- C2H3N5O2 (P2_1/c): r2SCAN+rVV10 average atomic basin volume of carbon from Bader analysis 7.3 Å³, average atomic basin volume of hydrogen from Bader analysis 6.0 Å³, average atomic basin volume of oxygen from Bader analysis 15.8 Å³, average atomic basin volume of nitrogen from Bader analysis 11.0 Å³
- Sc4MgIn5 (P4/mmm): r2SCAN average atomic basin volume of scandium from Bader analysis 14.0 Å³, average atomic basin volume of magnesium from Bader analysis 7.6 Å³, average atomic basin volume of indium from Bader analysis 32.0 Å³
- Fr2GdF6 (P-62m): r2SCAN average atomic basin volume of francium from Bader analysis 36.1 Å³, average atomic basin volume of gadolinium from Bader analysis 13.8 Å³, average atomic basin volume of fluorine from Bader analysis 15.0 Å³
- Rh3Si4 (Pnma): r2SCAN average atomic basin volume of rhodium from Bader analysis 17.7 Å³, average atomic basin volume of silicon from Bader analysis 11.5 Å³
- BaPuCl5 (C2/c): r2SCAN+U average atomic basin volume of barium from Bader analysis 28.2 Å³, average atomic basin volume of plutonium from Bader analysis 20.7 Å³, average atomic basin volume of chlorine from Bader analysis 36.2 Å³
- VCrNiPt (Pmmm): r2SCAN average atomic basin volume of vanadium from Bader analysis 9.9 Å³, average atomic basin volume of chromium from Bader analysis 10.6 Å³, average atomic basin volume of nickel from Bader analysis 12.3 Å³, average atomic basin volume of platinum from Bader analysis 19.4 Å³
- Y2ScCuAl3Ge2 (Amm2): r2SCAN average atomic basin volume of yttrium from Bader analysis 15.7 Å³, average atomic basin volume of scandium from Bader analysis 12.0 Å³, average atomic basin volume of copper from Bader analysis 22.9 Å³, average atomic basin volume of aluminum from Bader analysis 14.6 Å³, average atomic basin volume of germanium from Bader analysis 29.5 Å³
- Pd3Au (Imm2): r2SCAN average atomic basin volume of palladium from Bader analysis 15.2 Å³, average atomic basin volume of gold from Bader analysis 17.0 Å³
- Sr2ZnIn3 (Cm): r2SCAN average atomic basin volume of strontium from Bader analysis 21.3 Å³, average atomic basin volume of zinc from Bader analysis 25.2 Å³, average atomic basin volume of indium from Bader analysis 33.6 Å³
- Zn2As2O7 (C2/c): r2SCAN average atomic basin volume of zinc from Bader analysis 9.6 Å³, average atomic basin volume of arsenic from Bader analysis 7.5 Å³, average atomic basin volume of oxygen from Bader analysis 14.3 Å³
- Ba3InZr2O9 (P-3m1): r2SCAN average atomic basin volume of barium from Bader analysis 22.9 Å³, average atomic basin volume of indium from Bader analysis 11.0 Å³, average atomic basin volume of zirconium from Bader analysis 9.8 Å³, average atomic basin volume of oxygen from Bader analysis 14.1 Å³
- C6H6Br2 (P3_221): r2SCAN+rVV10 average atomic basin volume of carbon from Bader analysis 11.2 Å³, average atomic basin volume of hydrogen from Bader analysis 6.6 Å³, average atomic basin volume of bromine from Bader analysis 35.3 Å³
- As2Se2S (P-1): r2SCAN+rVV10 average atomic basin volume of arsenic from Bader analysis 23.0 Å³, average atomic basin volume of selenium from Bader analysis 29.2 Å³, average atomic basin volume of sulfur from Bader analysis 28.2 Å³
- Cs2HgIn2Br6 (P-1): r2SCAN+rVV10 average atomic basin volume of cesium from Bader analysis 38.6 Å³, average atomic basin volume of mercury from Bader analysis 44.0 Å³, average atomic basin volume of indium from Bader analysis 24.0 Å³, average atomic basin volume of bromine from Bader analysis 39.4 Å³
- HfCoRu2C (P4/mmm): r2SCAN average atomic basin volume of hafnium from Bader analysis 12.5 Å³, average atomic basin volume of cobalt from Bader analysis 11.4 Å³, average atomic basin volume of ruthenium from Bader analysis 15.9 Å³, average atomic basin volume of carbon from Bader analysis 7.7 Å³
- Mg3Pt12Al (P4/mmm): r2SCAN average atomic basin volume of magnesium from Bader analysis 4.9 Å³, average atomic basin volume of platinum from Bader analysis 18.4 Å³, average atomic basin volume of aluminum from Bader analysis 5.1 Å³
- Ba3CoN2F (P4/mmm): r2SCAN average atomic basin volume of barium from Bader analysis 26.3 Å³, average atomic basin volume of cobalt from Bader analysis 19.1 Å³, average atomic basin volume of nitrogen from Bader analysis 18.2 Å³, average atomic basin volume of fluorine from Bader analysis 15.3 Å³
- SrCuIn2 (Cmcm): r2SCAN average atomic basin volume of strontium from Bader analysis 20.7 Å³, average atomic basin volume of copper from Bader analysis 19.4 Å³, average atomic basin volume of indium from Bader analysis 29.2 Å³
- C8H4Cl2N2 (C2/c): r2SCAN+rVV10 average atomic basin volume of carbon from Bader analysis 9.4 Å³, average atomic basin volume of hydrogen from Bader analysis 6.3 Å³, average atomic basin volume of nitrogen from Bader analysis 15.2 Å³, average atomic basin volume of chlorine from Bader analysis 28.7 Å³
- Ca3Ni4Al4 (I-43m): r2SCAN average atomic basin volume of calcium from Bader analysis 14.3 Å³, average atomic basin volume of nickel from Bader analysis 24.2 Å³, average atomic basin volume of aluminum from Bader analysis 15.1 Å³
- (N2H6)(AsF3)F2 (Ama2): r2SCAN+rVV10 average atomic basin volume of arsenic from Bader analysis 14.6 Å³, average atomic basin volume of nitrogen from Bader analysis 12.1 Å³, average atomic basin volume of hydrogen from Bader analysis 1.8 Å³, average atomic basin volume of fluorine from Bader analysis 15.0 Å³
- RaCl2·2H2O (P2_1/c): r2SCAN average atomic basin volume of radium from Bader analysis 29.2 Å³, average atomic basin volume of oxygen from Bader analysis 17.6 Å³, average atomic basin volume of hydrogen from Bader analysis 2.1 Å³, average atomic basin volume of chlorine from Bader analysis 32.7 Å³
- NaCuZrTe2S (C2/m): r2SCAN average atomic basin volume of sodium from Bader analysis 10.2 Å³, average atomic basin volume of copper from Bader analysis 14.6 Å³, average atomic basin volume of zirconium from Bader analysis 14.3 Å³, average atomic basin volume of tellurium from Bader analysis 38.6 Å³, average atomic basin volume of sulfur from Bader analysis 30.6 Å³
- Nb3Te4 (P6_3/m): r2SCAN+rVV10 average atomic basin volume of niobium from Bader analysis 15.9 Å³, average atomic basin volume of tellurium from Bader analysis 32.0 Å³
- Na5BaCl7 (Cmcm): r2SCAN+rVV10 average atomic basin volume of sodium from Bader analysis 9.1 Å³, average atomic basin volume of barium from Bader analysis 25.8 Å³, average atomic basin volume of chlorine from Bader analysis 33.9 Å³
- LiGeSe2 (P-1): r2SCAN average atomic basin volume of lithium from Bader analysis 4.2 Å³, average atomic basin volume of germanium from Bader analysis 16.4 Å³, average atomic basin volume of selenium from Bader analysis 37.1 Å³
- YMgCuZn (F-43m): r2SCAN average atomic basin volume of yttrium from Bader analysis 16.1 Å³, average atomic basin volume of magnesium from Bader analysis 6.7 Å³, average atomic basin volume of copper from Bader analysis 25.7 Å³, average atomic basin volume of zinc from Bader analysis 26.6 Å³
- Zr2MoNi (P4/mmm): r2SCAN average atomic basin volume of zirconium from Bader analysis 14.8 Å³, average atomic basin volume of molybdenum from Bader analysis 21.5 Å³, average atomic basin volume of nickel from Bader analysis 18.8 Å³
- LiLa2Ir4Ge3 (P-4m2): r2SCAN average atomic basin volume of lithium from Bader analysis 3.1 Å³, average atomic basin volume of lanthanum from Bader analysis 20.3 Å³, average atomic basin volume of iridium from Bader analysis 23.6 Å³, average atomic basin volume of germanium from Bader analysis 15.3 Å³
- CsTlMoCl6 (P312): r2SCAN+U+rVV10 average atomic basin volume of cesium from Bader analysis 38.9 Å³, average atomic basin volume of thallium from Bader analysis 32.5 Å³, average atomic basin volume of molybdenum from Bader analysis 12.5 Å³, average atomic basin volume of chlorine from Bader analysis 33.2 Å³
- PdSbTe4 (P2/m): r2SCAN+rVV10 average atomic basin volume of palladium from Bader analysis 18.7 Å³, average atomic basin volume of antimony from Bader analysis 24.8 Å³, average atomic basin volume of tellurium from Bader analysis 30.7 Å³
- Sr2AgIn5 (Cmcm): r2SCAN average atomic basin volume of strontium from Bader analysis 21.6 Å³, average atomic basin volume of silver from Bader analysis 33.7 Å³, average atomic basin volume of indium from Bader analysis 30.0 Å³